Computed values

| Crystal | Space group | Theory | Result |
|---|---|---|---|
| Fe₃Ga₅O₁₂ | R3 | DFT (r2SCAN) | energy gain ΔE of the spin-spiral (SS) state vs. the lowest collinear state 0.0 meV per magnetic atom; angle away from parallel or antiparallel alignment for the spiral's nearest rotating spins 0.00 deg; spin-spiral rotation angle per unit length 0 ° per nm |
| O₅ScTi₂ | Cc | r²SCAN+U | energy gain ΔE of the spin-spiral (SS) state vs. the lowest collinear state 0.0 meV per magnetic atom; fractional lowering of the spin-twist energy by competing exchange 0.00 %; angle away from parallel or antiparallel alignment for the spiral's nearest rotating spins 0.00 deg; spin-spiral rotation angle per unit length 0 ° per nm |